Calculated properties

Formula	Symmetry	Functional	Result
Mg2ScUN4	P2/m	r²SCAN	mean Bader basin volume (Mg) 5.2 Å³; mean Bader basin volume (Sc) 8.8 Å³; mean Bader basin volume (U) 15.2 Å³; mean Bader basin volume (N) 15.5 Å³
Mg9Si5	No. 167	r²SCAN	mean Bader basin volume (Mg) 6.9 Å³; mean Bader basin volume (Si) 41.9 Å³
FeLi7N4	No. 11	r²SCAN	mean Bader basin volume (Li) 3.0 Å³; mean Bader basin volume (Fe) 9.1 Å³; mean Bader basin volume (N) 19.3 Å³
ordered Ba0.6Sr0.2Ca0.2	No. 63	r²SCAN	mean Bader basin volume (Ba) 52.9 Å³; mean Bader basin volume (Sr) 64.9 Å³; mean Bader basin volume (Ca) 70.2 Å³
C12H10Cl2N2Zn	No. 2	r²SCAN+rVV10	mean Bader basin volume (N) 13.4 Å³; mean Bader basin volume (H) 6.2 Å³; mean Bader basin volume (Zn) 12.1 Å³; mean Bader basin volume (C) 10.1 Å³; mean Bader basin volume (Cl) 32.8 Å³
Ca2IrPdSn4	Amm2	r²SCAN	mean Bader basin volume (Ca) 14.2 Å³; mean Bader basin volume (Ir) 26.5 Å³; mean Bader basin volume (Pd) 23.2 Å³; mean Bader basin volume (Sn) 25.8 Å³
AsBaSe2	No. 5	r²SCAN+rVV10	mean Bader basin volume (Ba) 28.7 Å³; mean Bader basin volume (As) 26.1 Å³; mean Bader basin volume (Se) 34.4 Å³
B6Ba2H4O13	No. 4	r²SCAN	mean Bader basin volume (Ba) 24.1 Å³; mean Bader basin volume (H) 2.0 Å³; mean Bader basin volume (B) 1.3 Å³; mean Bader basin volume (O) 14.2 Å³
Ba3ScUS6	R-3c	r²SCAN+rVV10	mean Bader basin volume (Ba) 26.4 Å³; mean Bader basin volume (Sc) 10.1 Å³; mean Bader basin volume (U) 23.1 Å³; mean Bader basin volume (S) 30.3 Å³
Al5Mg2Ti	No. 139	r²SCAN	mean Bader basin volume (Mg) 6.6 Å³; mean Bader basin volume (Ti) 12.4 Å³; mean Bader basin volume (Al) 22.1 Å³
AuPu2Tc	No. 123	r²SCAN	mean Bader basin volume (Pu) 20.5 Å³; mean Bader basin volume (Tc) 20.4 Å³; mean Bader basin volume (Au) 24.5 Å³
Br6Cl2CoGa2	No. 12	r²SCAN+U+rVV10	mean Bader basin volume (Co) 11.4 Å³; mean Bader basin volume (Ga) 12.3 Å³; mean Bader basin volume (Br) 37.0 Å³; mean Bader basin volume (Cl) 30.5 Å³